Calculated properties

| formula | space group | method | result |
|---|---|---|---|
| rhombohedral BaCaO2 | R-3m, no. 166 | r2SCANh | unit cell volume (hexagonal axes) 206.6 Å³; number of formula units Z 3 |
| tetragonal Fe2CoNi2 | I4mm, no. 107 | r2SCAN | unit cell volume (10 atoms) 113.4 Å³; volume per atom 11.34 Å³ |